Computed values

Calculations on gadolinium oxide (GdO2) in No. 12 with PBEsol yield a unit cell volume (12 atoms) of 157.8 Å³.
Calculations on HgZn5S4Se2 in No. 8 with PBE yield a unit cell volume of 534.1 Å³, a number of atoms in the cell of 24 and a volume per atom of 22.25 Å³.
With SevenNet-l3i5 (machine-learned potential), we obtain for cadmium scandium oxide (CdSc2O4) in No. 82 a unit cell volume (Z = 2) of 245.5 Å³ and a volume per atom of 17.54 Å³.
With r2SCAN, we obtain for the Mn-W compound Mn2W7 in No. 164 a unit cell volume (9 atoms) of 138.1 Å³.
With PBEsol, we obtain for Mg4OSe3 in No. 160 a unit cell volume (hexagonal axes, Z = 3) of 534.9 Å³ and a volume per atom of 22.29 Å³.
Calculations on Cu4Zn2SnPbS8 in No. 6 with r2SCAN yield a unit cell volume (Z = 1) of 323.8 Å³.
With MACE-MPA-0 (machine-learned potential), we obtain for lead palladium platinum oxide (PbPdPt2O6) in No. 65 a unit cell volume (20 atoms) of 257.6 Å³.
Calculations on LaLuTeO6 in No. 19 with r2SCAN yield a unit cell volume (Z = 4) of 504.0 Å³.
Calculations on cesium copper oxide (CsCuO) in No. 63 with r2SCAN yield a unit cell volume of 313.1 Å³, a number of atoms in the cell of 12 and a volume per atom of 26.09 Å³.
Calculations on perovskite KZnF3 in Pm-3m with optB88-vdW yield a unit cell volume of 68.82 Å³ and a number of formula units Z of 1.
With r2SCAN, we obtain for NaCl-type SnSe a unit cell volume (8 atoms) of 216.4 Å³.
With PET-MAD-S 1.6 (machine-learned potential), we obtain for yttrium scandium indium nitride (YSc2InN4) in No. 139 a unit cell volume of 201.3 Å³ and a number of atoms in the cell of 16.
Calculations on the La-Nb-Al compound LaNbAl4 in No. 216 with rSCAN yield a unit cell volume (Z = 4) of 459.7 Å³.
Calculations on ZnAlAsSe in No. 25 with r2SCAN+rVV10 yield a unit cell volume of 90.32 Å³ and a number of atoms in the cell of 4.
Calculations on Pb5Si2C3 in No. 8 with PBEsol yield a unit cell volume of 426.8 Å³ and a number of formula units Z of 2.
With PET-OMat-S (machine-learned potential), we obtain for cesium cadmium nickel fluoride (Cs4CdNi3F12) in No. 166 a unit cell volume (hexagonal axes, 60 atoms) of 1048 Å³.
With r2SCAN+rVV10, we obtain for As4Te3S3 in Pmc21 a unit cell volume of 508.6 Å³ and a number of atoms in the cell of 20.
With vdW-DF3-opt2, we obtain for galena (PbS) in Fm-3m a unit cell volume of 211.2 Å³ and a number of formula units Z of 4.
Calculations on corundum V2O3 in R-3c with PBEsol yield a unit cell volume (hexagonal axes) of 281.9 Å³ and a number of atoms in the cell of 30.
Calculations on Th4Si3Te2 in No. 187 with r2SCAN yield a unit cell volume (18 atoms) of 491.4 Å³.
Calculations on the Cu-Ga compound Cu3Ga in No. 225 with AM05 yield a unit cell volume of 192.9 Å³ and a number of formula units Z of 4.
With optB86b-vdW, we obtain for the Rh-Ir-Cu compound RhIrCu4 in No. 123 a unit cell volume (Z = 1) of 75.63 Å³ and a volume per atom of 12.60 Å³.
Calculations on KNaPH in No. 156 with WC yield a unit cell volume (4 atoms) of 89.70 Å³ and a volume per atom of 22.43 Å³.
With r2SCAN+U, we obtain for nickel manganese aluminum oxide (NiMnAl2O6) in No. 146 a unit cell volume (hexagonal axes, Z = 3) of 269.7 Å³.